Computed values

C2H5ClN6PbS [P21/c, no. 14]
functional: r²SCAN+rVV10
density-of-states mass m_d* for holes: 4.5 m0
valence-band effective DOS at room temperature: 2.4e+20 cm^-3
energy separation between the two highest valence bands: 0.00 eV

HoIBr2 [C2/m, no. 12]
functional: r²SCAN+rVV10
density-of-states mass m_d* for holes: 1.5 m0
valence-band effective DOS at room temperature: 4.7e+19 cm^-3
energy separation between the two highest valence bands: 0.07 eV

CaCo2Cl6 [C2/m]
functional: r²SCAN+U+rVV10
density-of-states mass m_d* for holes: 5.8 m0
valence-band effective DOS at room temperature: 3.5e+20 cm^-3
VB1–VB2 splitting in the spin channel of the VBM: 0.00 eV

CrGeS3 [P21/m, no. 11]
functional: r²SCAN+rVV10
density-of-states mass m_d* for holes: 1.8 m0
valence-band effective DOS at room temperature: 6.2e+19 cm^-3
VB1–VB2 splitting in the spin channel of the VBM: 0.05 eV